Calculated properties

cubic Fe3Ge (space group #221), biaxially strained by -0.8% in the (001) plane | HSE06 | lowest zone-centre optic mode frequency (negative when imaginary): 192.2 cm-1
trigonal SrGaGeH (space group #156) | r²SCAN (remark: signs depend on the cell's orientation) | second-order non-linear optical coefficient d33: 87.7 pm/V | second-order non-linear optical coefficient d22: 41.8 pm/V | second-order non-linear optical coefficient d31: 38.7 pm/V
monoclinic LaFeC2 (space group #9) | r²SCAN | mean atomic volume: 14 Å³/atom
LaCuGeI (space group R-3m) | rev-vdW-DF2 | mean atomic volume: 28 Å³/atom
tetragonal CuSO4 (1 0 1) surface (space group #112), 7.9 Å thick film | HSE06 | calculated electronic band gap: 3.4 eV
orthorhombic InOCl (space group #59) | r²SCAN+rVV10 | mean atomic volume: 19 Å³/atom
Na2LiTlI4 (space group Cmmm) | PBEsol | mean atomic volume: 33 Å³/atom
tetragonal NbP (space group #109), mobile electrons | HSE06 + spin-orbit coupling | Seebeck coefficient (1e+18 cm⁻³ doping, 600 K): -11 μV K⁻¹ | Seebeck coefficient (1e+19 cm⁻³ doping, 600 K): -15 μV K⁻¹ | Seebeck coefficient (1e+20 cm⁻³ doping, 600 K): -53 μV K⁻¹ | Seebeck coefficient (1e+21 cm⁻³ doping, 600 K): -78 μV K⁻¹
tetragonal TiMn2C (space group #129) | r²SCAN | wavelength of the dip in R(λ): 400 nm | R_min at the reflectivity dip: 45 %
monoclinic NaSbSe2 (space group #15) | G₀W₀@r²SCAN (with r²SCAN's spin-orbit coupling added) | calculated direct bandgap E_g,dir (G0W0 with SOC): 1.15 eV | lowest direct bandgap relative to the fundamental bandgap (one-shot GW with spin-orbit interaction): 0.03 eV
triclinic Tl3SbS4 (space group #2) | r²SCAN+rVV10 shifted to the HSE06 gap | n(589 nm) at 37° from c: 3.03 | index of refraction at 20° to the b-axis for a wavelength of 589 nm: 3.09 | n(589 nm) at 54° from c: 3.18
orthorhombic FeNiPt4 (space group #65) | r²SCAN | maximum ρλ over the transport axes: 12.2 ×10⁻¹⁶ Ω m² | transport spin polarization: 43 %
tetragonal ordered FeCo2Al0.5Ga0.5C (space group #139) | r²SCAN (remark: doubtful: the cell and its end members may not have kept one structure) | alloy formation enthalpy from the P4/mmm parent compounds FeCo2AlC and FeCo2GaC: 1.261 meV atom⁻¹
LaNi5As2 (space group Immm) | r²SCAN | mean atomic volume: 15 Å³/atom
PaAs(100)/CaZn2As2(10-11) | r²SCAN+rVV10 | shortest nearest-neighbour distance across the interface: 2.51 angstrom | interfacial dipole shift: -0.0638 eV
monoclinic Rb2FeI4 (space group #4) | r²SCAN+U+rVV10 | b-axis hole effective mass: 3.1 m_e | a-axis hole effective mass: 3.1 m_e
SrMn(BO3)2 (space group R-3), at 600 K | r²SCAN+U | heat-carrier mean free path (median): 17 nm | median group velocity of heat-carrying phonons: 3.7 km/s | median lifetime of the phonons responsible for heat conduction: 4.6 ps
Mo0.75W0.25O3 (space group P21/c), random alloy | HSE06 | calculated electronic band gap: 2.8 eV
orthorhombic HoPdSn (space group #62) | r²SCAN | bulk resistivity at room temperature: 36 micro-ohm cm
hexagonal MnAu5 (space group #189) | r²SCAN | shear modulus μ: 27.2 GPa | Young's modulus: 76.6 GPa | Poisson ratio (ν): 0.41 | ρ_calc: 16.7 g/cc | bulk modulus B: 141 GPa | universal elastic anisotropy index: 0.27
Zr3Co (space group P-3m1), (10-13) surface | r²SCAN | surface energy per unit area: 1.3 J m⁻²
WS2 on Mo0.25W0.75Se2 | r²SCAN+rVV10 | interface binding energy: 17.7 meV/Å^2 | d_interlayer: 3.49 angstrom | dipole-induced potential step at the interface: 0.0244 eV
tetragonal Pd9PtCu2 (space group #123) | r²SCAN | calculated fundamental gap including spin–orbit effects: 0.00 eV
monoclinic C6H8CuIN2 (space group #14) | r²SCAN+rVV10 (remark: elastically unstable) | elastic modulus c44: 0.5 GPa | elastic modulus c55: 4.7 GPa | elastic modulus c66: 1.5 GPa | elastic modulus c15: -0.7 GPa | elastic modulus c25: -3.5 GPa | elastic modulus c35: 4.0 GPa